Q: What does r²SCAN+rVV10 give for YInBr6 in C2?
A: The c_v at 298 K is 0.283 J/g·K.